First-principles data

lead uranium fluoride (PbUF6) (Fm-3m)
functional: r²SCAN+U shifted to the HSE06 gap
energy at which direct absorption first reaches 10 per micrometre: 6.37 eV
direct absorption coefficient at 589 nm: 0.00 per μm
maximum theoretical PV efficiency for a 0.5-micrometer-thick absorber (direct absorption only): 0.2 %

CuClF10 (P21/c)
functional: r²SCAN+rVV10 shifted to the HSE06 gap
energy at which direct absorption first reaches 10 per micrometre: 2.02 eV
maximum theoretical PV efficiency for a 0.5-micrometer-thick absorber (direct absorption only): 23.2 %